With DFT-PBEsol, we obtain for NiAgAl4 [#156] a cell volume of 89.08 Å³ and a number of formula units Z of 1.
With PET-OMat-S (machine-learned potential), we obtain for Pb3HgSnS5 [#107] a cell volume of 519.2 Å³ and a number of atoms in the cell of 20.
With DFT-PBEsol, we obtain for Ta2CrRu [#225] a cell volume (Z = 4) of 238.0 Å³.
With Stillinger-Weber (force field), we obtain for Cd4ZnSTeSe3 [#5] a cell volume of 1090 Å³, a number of formula units Z of 4 and a volume per atom of 27.24 Å³.